First-principles data

tetragonal Zn₄SeSTe₂ (No. 82) by PBEsol0 -> volume of the unit cell 384.4 Å³, number of atoms in the cell 16, volume per atom 24.03 Å³
Ba4FeRuO8 (Cmmm) by r²SCAN+U -> volume of the conventional unit cell (Z = 2) 432.9 Å³, volume per atom 15.46 Å³
monoclinic MgSnSi₂O₇ (No. 5) by MACE-MPA-0 (machine-learned potential) -> cell volume V (22 atoms) 255.9 Å³
trigonal Au₃Ag₂ (No. 164) by SevenNet-0 (machine-learned potential) -> conventional cell volume 102.5 Å³, number of formula units Z 1, volume per atom 20.49 Å³
KHI2 (R-3m) by SevenNet-0 (machine-learned potential) (remark: doubtful: it relaxed to a cell whose proportions differ from the given one's by over 8%) -> unit-cell volume (hexagonal axes, 12 atoms) 604.6 Å³, volume per atom 50.38 Å³
tetragonal AgCuAl₂Te₄ (No. 82) by DFT (PBEsol) -> cell volume V 452.9 Å³, number of formula units Z 2
AgIn (P3m1) by DFT (PBEsol) -> unit cell volume 81.43 Å³, number of atoms in the cell 4
tetragonal SrAu₃Be (No. 129) by DFT (r2SCAN) -> unit-cell volume 200.3 Å³, number of atoms in the cell 10